DFT results

1. AlSc₂Y (P4/mmm): r2SCAN meta-GGA energy above the ground-state hull 65 meV per atom, cohesive energy 4.16 eV per atom, DOS at EF 0.75 per eV per atom, unrenormalised electronic heat capacity coefficient 7.04 mJ/(mol K²), crystallographic density Dx 3.60 g/cm^3
2. BiSnAu₄La₂ (P3̄m1): r2SCAN meta-GGA energy above the ground-state hull 14 meV per atom, cohesive energy 4.17 eV per atom, DOS at EF 0.38 per eV per atom, unrenormalised electronic heat capacity coefficient 7.20 mJ/(mol K²), crystallographic density Dx 11.67 g/cm^3, ΔEf with SOC -0.780 eV per atom
3. Ir₃YGe₂ (P6/mmm): r2SCAN meta-GGA energy above the ground-state hull 68 meV per atom, cohesive energy 6.22 eV per atom, DOS at EF 0.24 per eV per atom, unrenormalised electronic heat capacity coefficient 3.36 mJ/(mol K²), crystallographic density Dx 13.17 g/cm^3, ΔEf with SOC -0.651 eV per atom
4. ZnAuNbTa (Cmm2): r2SCAN meta-GGA energy above the ground-state hull 85 meV per atom, cohesive energy 4.94 eV per atom, DOS at EF 0.51 per eV per atom, unrenormalised electronic heat capacity coefficient 4.84 mJ/(mol K²), crystallographic density Dx 13.26 g/cm^3, ΔEf with SOC -0.125 eV per atom
5. BaPd2In2 (I4/mmm): r2SCAN meta-GGA energy above the ground-state hull 41 meV per atom, cohesive energy 3.66 eV per atom, DOS at EF 0.40 per eV per atom, unrenormalised electronic heat capacity coefficient 4.70 mJ/(mol K²), crystallographic density Dx 7.58 g/cm^3
6. La2Rh2Sn (C2/c): r2SCAN meta-GGA energy above the ground-state hull 6 meV per atom, cohesive energy 5.28 eV per atom, DOS at EF 0.68 per eV per atom, unrenormalised electronic heat capacity coefficient 8.05 mJ/(mol K²), crystallographic density Dx 8.51 g/cm^3, ΔEf with SOC -0.880 eV per atom
7. ZnZrHf (I4mm): r2SCAN meta-GGA energy above the ground-state hull 17 meV per atom, cohesive energy 4.71 eV per atom, DOS at EF 0.72 per eV per atom, unrenormalised electronic heat capacity coefficient 5.10 mJ/(mol K²), crystallographic density Dx 9.29 g/cm^3, ΔEf with SOC -0.200 eV per atom
8. ZnSr₂Si (P2₁/m): r2SCAN meta-GGA energy above the ground-state hull 30 meV per atom, cohesive energy 2.83 eV per atom, DOS at EF 0.10 per eV per atom, unrenormalised electronic heat capacity coefficient 0.92 mJ/(mol K²), crystallographic density Dx 3.78 g/cm^3
9. ordered Ba₀.₂₅Sr₀.₇₅Zn₂ (P3m1): r2SCAN meta-GGA energy above the ground-state hull 56 meV per atom, cohesive energy 1.78 eV per atom, DOS at EF 0.52 per eV per atom, unrenormalised electronic heat capacity coefficient 3.69 mJ/(mol K²), crystallographic density Dx 5.57 g/cm^3
10. GaZn₃Mg₄Ba₂ (P4̄m2): r2SCAN meta-GGA energy above the ground-state hull 83 meV per atom, cohesive energy 1.97 eV per atom, DOS at EF 0.56 per eV per atom, unrenormalised electronic heat capacity coefficient 13.2 mJ/(mol K²), crystallographic density Dx 4.02 g/cm^3
11. Ni₁₃Dy₃B₂ (P6/mmm): r2SCAN meta-GGA energy above the ground-state hull 3 meV per atom, DOS at EF 0.51 per eV per atom, unrenormalised electronic heat capacity coefficient 21.8 mJ/(mol K²), crystallographic density Dx 9.43 g/cm^3, net magnetic moment excluding 4f moments 0.00 μB per formula unit
12. Mg5AlSn4 (P4/mmm): r2SCAN meta-GGA energy above the ground-state hull 148 meV per atom, cohesive energy 2.57 eV per atom, DOS at EF 0.36 per eV per atom, unrenormalised electronic heat capacity coefficient 8.6 mJ/(mol K²), crystallographic density Dx 4.59 g/cm^3, ΔEf with SOC -0.046 eV per atom
13. FeRh4Ga5 (P4/mmm): r2SCAN meta-GGA energy above the ground-state hull 44 meV per atom, cohesive energy 4.64 eV per atom, DOS at EF 0.28 per eV per atom, unrenormalised electronic heat capacity coefficient 6.7 mJ/(mol K²), crystallographic density Dx 10.12 g/cm^3
14. Bi₄HfSc₃ (Cmmm): r²SCAN+rVV10 energy above the ground-state hull 50 meV per atom, cohesive energy 4.36 eV per atom, DOS at EF 0.33 per eV per atom, unrenormalised electronic heat capacity coefficient 6.32 mJ/(mol K²), crystallographic density Dx 9.02 g/cm^3, ΔEf with SOC -0.648 eV per atom
15. RuMnGe₄ (I4/mcm): r2SCAN meta-GGA energy above the ground-state hull 59 meV per atom, cohesive energy 4.30 eV per atom, DOS at EF 0.09 per eV per atom, unrenormalised electronic heat capacity coefficient 1.20 mJ/(mol K²), crystallographic density Dx 7.67 g/cm^3
16. Ga₄Ni₆Ca (P6̄m2): r2SCAN meta-GGA energy above the ground-state hull 57 meV per atom, cohesive energy 4.12 eV per atom, DOS at EF 0.46 per eV per atom, unrenormalised electronic heat capacity coefficient 12.0 mJ/(mol K²), crystallographic density Dx 7.45 g/cm^3